DFT results

crystal	symmetry	theory	remark	result
ScMgIrPt	No. 216	r²SCAN	-	unit cell volume 256.3 Å³; number of formula units Z 4
Pt2PdTe6	No. 162	HSE06+D3(BJ)	-	unit cell volume 207.1 Å³; number of atoms in the cell 9; volume per atom 23.02 Å³
KNaY2Cl8	P2/m	r2SCAN+rVV10	-	unit cell volume 344.2 Å³; number of formula units Z 1
monoclinic cupric oxide	-	r2SCAN+U	-	unit cell volume (Z = 4) 84.88 Å³
ErWB4	No. 65	r²SCAN	-	unit cell volume 250.3 Å³; number of formula units Z 4
TbSeI	No. 59	r2SCAN+rVV10	-	unit cell volume 211.5 Å³; number of formula units Z 2
La2PSe	No. 123	LDA+SOC	-	unit cell volume 105.7 Å³; number of atoms in the cell 4
cubic barium zirconate	-	r2SCAN+D4	-	unit cell volume 74.00 Å³; number of atoms in the cell 5
Mg2Pd3Sb	P-3m1	r²SCAN	-	unit cell volume (Z = 1) 99.42 Å³
GaB2	P6/mmm	LDA	-	unit cell volume (Z = 1) 27.24 Å³
hexagonal tantalum disilicide	-	MS0	-	unit cell volume (9 atoms) 128.8 Å³
CaPbO3	Pnma	r²SCAN	-	unit cell volume 273.6 Å³; number of atoms in the cell 20
NaTaWN4	No. 62	r2SCAN+rVV10	-	unit cell volume (28 atoms) 355.6 Å³
Mn2CuAl	No. 47	MACE-MPA-0 (machine-learned potential)	-	unit cell volume 52.13 Å³; number of atoms in the cell 4
Ta3NbMn2In2	No. 139	MACE-MPA-0 (machine-learned potential)	-	unit cell volume (32 atoms) 543.0 Å³
lead formate	No. 44	r²SCAN	-	unit cell volume 218.7 Å³; number of formula units Z 2
GeSiO4	No. 65	HSE06	-	unit cell volume 101.9 Å³; number of formula units Z 2; volume per atom 8.490 Å³
ScHfN	No. 187	PET-OMAD-S (machine-learned potential)	-	unit cell volume (6 atoms) 90.73 Å³
GaInN2	P3m1	GGA-PBEsol	-	unit cell volume 53.59 Å³; number of atoms in the cell 4
Li2Tl2STe3	No. 5	MACE-MPA-0+D3(BJ) (machine-learned potential)	-	unit cell volume (16 atoms) 474.6 Å³
HfTi3Bi	C2/m	r²SCAN	-	unit cell volume (20 atoms) 404.2 Å³
HB3O5	No. 14	r²SCAN	-	unit cell volume 411.1 Å³; number of atoms in the cell 36
Hg2STe	No. 160	r²SCAN	-	unit cell volume (hexagonal axes) 737.3 Å³; number of formula units Z 6
TlCdInCl6	P312	optB88-vdW	doubtful: it relaxed to a cell whose proportions differ from the given one's by over 8%	unit cell volume (Z = 1) 265.9 Å³